Calculated properties

r2SCAN+rVV10 predicts that amorphous Sn54In46 oxide (remark: a learned potential made the glass) has a mass density of 6.728 g cm⁻³, an elastic modulus of 118.829 GPa, an average cation coordination number of 5.814, a bond length averaged over all bonds of 2.112 Å and a per-atom formation energy of -1.779 eV atom⁻¹.